- BaAgTeSe3 in #11: r2SCAN+rVV10 plasma frequency 2.39 eV, rms Fermi velocity 5.44 ×10⁵ m/s, resistivity times mean free path 52.9 ×10⁻¹⁶ Ω m², lowest plasma frequency 0.56 eV, highest plasma frequency 4.02 eV, resistivity times mean free path along best axis 20.0 ×10⁻¹⁶ Ω m²
- Ni2AsS2 in P63/mmc: r2SCAN+rVV10 plasma frequency 3.25 eV, rms Fermi velocity 4.24 ×10⁵ m/s, resistivity times mean free path 20.5 ×10⁻¹⁶ Ω m², lowest plasma frequency 2.53 eV, highest plasma frequency 3.55 eV, resistivity times mean free path along best axis 16.7 ×10⁻¹⁶ Ω m²
- CePtCd in #189: r2SCAN plasma frequency 3.04 eV, rms Fermi velocity 2.77 ×10⁵ m/s, resistivity times mean free path 17.1 ×10⁻¹⁶ Ω m², lowest plasma frequency 2.83 eV, highest plasma frequency 3.42 eV, resistivity times mean free path along best axis 12.9 ×10⁻¹⁶ Ω m²
- C49 ZrSi2: r2SCAN plasma frequency 3.74 eV, rms Fermi velocity 6.58 ×10⁵ m/s, resistivity times mean free path 24.2 ×10⁻¹⁶ Ω m², lowest plasma frequency 2.67 eV, highest plasma frequency 4.36 eV, resistivity times mean free path along best axis 18.5 ×10⁻¹⁶ Ω m²
- Rh7Ga in Fm-3m: r2SCAN plasma frequency 7.47 eV, rms Fermi velocity 5.54 ×10⁵ m/s, resistivity times mean free path 5.15 ×10⁻¹⁶ Ω m²
- Rh3ZnC in #221: r2SCAN plasma frequency 4.13 eV, rms Fermi velocity 3.49 ×10⁵ m/s, resistivity times mean free path 10.5 ×10⁻¹⁶ Ω m²
- Cu4ScSe4 in #121: r2SCAN plasma frequency 2.41 eV, rms Fermi velocity 2.89 ×10⁵ m/s, resistivity times mean free path 25.5 ×10⁻¹⁶ Ω m², lowest plasma frequency 2.40 eV, highest plasma frequency 2.41 eV, resistivity times mean free path along best axis 25.5 ×10⁻¹⁶ Ω m²
- TiPd9In2 in #123: r2SCAN plasma frequency 3.50 eV, rms Fermi velocity 3.59 ×10⁵ m/s, resistivity times mean free path 16.9 ×10⁻¹⁶ Ω m², lowest plasma frequency 2.48 eV, highest plasma frequency 3.91 eV, resistivity times mean free path along best axis 14.4 ×10⁻¹⁶ Ω m²